tetragonal La3Ga2Al (space group P4/mmm) | DFT (r2SCAN) | T_vis of a 10 nm film: 17 % | width of the energy range where the principal components of Re ε differ in sign: 0.00 eV | ⟨ε_2^inter⟩ (800–2500 nm): 38
Hf2Al3C4 (space group P63/mmc) | DFT (r2SCAN) | T_vis of a 10 nm film: 45 % | width of the energy range where the principal components of Re ε differ in sign: 1.08 eV | ⟨ε_2^inter⟩ (800–2500 nm): 0.10